Y4Zn2MgAl intermetallic (P4/mmm), SL with (m, n) = (1, 1) by PET-OMAD-S (machine-learned potential) -> shear modulus (Hill average) 29.48 GPa, Young's modulus (Hill average) 74.72 GPa, elastic constant C11 76.11 GPa, elastic constant C12 41.70 GPa, elastic constant C13 45.05 GPa, elastic constant C33 66.68 GPa
VAu3 (Pm-3m), on the lattice of VPt3 by MACE-MPA-0 (machine-learned potential) -> shear modulus (Hill average) 66.30 GPa, Young's modulus (Hill average) 184.1 GPa, elastic constant C11 316.9 GPa, elastic constant C12 253.7 GPa, elastic constant C44 108.4 GPa, Poisson's ratio (Hill average) 0.388
hafnium arsenide Hf3As4 (I-43d) by PET-OMat-S (machine-learned potential) -> shear modulus (Hill average) 50.34 GPa, Young's modulus (Hill average) 132.5 GPa, elastic constant C11 198.8 GPa, elastic constant C12 80.77 GPa, elastic constant C44 45.26 GPa, Poisson's ratio (Hill average) 0.316
NbRh4Al5 (P4/mmm) by PET-OMAD-S (machine-learned potential) -> shear modulus (Hill average) 92.97 GPa, Young's modulus (Hill average) 237.5 GPa, elastic constant C11 294.4 GPa, elastic constant C12 116.8 GPa, elastic constant C13 131.2 GPa, elastic constant C33 254.2 GPa
ScMoFe4 intermetallic (F-43m) by PET-OMat-S (machine-learned potential) -> shear modulus (Hill average) 61.24 GPa, Young's modulus (Hill average) 155.3 GPa, elastic constant C11 176.1 GPa, elastic constant C12 79.25 GPa, elastic constant C44 71.64 GPa, Poisson's ratio (Hill average) 0.268
CsRbCu2BrCl3 (Cm) by DFT (PBEsol) -> shear modulus (Hill average) 9.58 GPa, Young's modulus (Hill average) 25.43 GPa, Poisson's ratio (Hill average) 0.327, longitudinal speed of sound in a polycrystal 3.036 km/s, transverse speed of sound in a polycrystal 1.538 km/s
cesium copper gold bromide Cs2CuAuBr6 (I4/mmm) by MACE-MPA-0 (machine-learned potential) -> shear modulus (Hill average) 4.98 GPa, Young's modulus (Hill average) 13.09 GPa, elastic constant C11 20.90 GPa, elastic constant C12 12.46 GPa, elastic constant C13 3.68 GPa, elastic constant C33 24.24 GPa
MgPb3Sn2Se6 (P3m1) by DFT (PBEsol) -> shear modulus (Hill average) 29.73 GPa, Young's modulus (Hill average) 75.81 GPa, elastic constant C11 91.12 GPa, elastic constant C12 33.30 GPa, elastic constant C13 43.43 GPa, elastic constant C33 83.12 GPa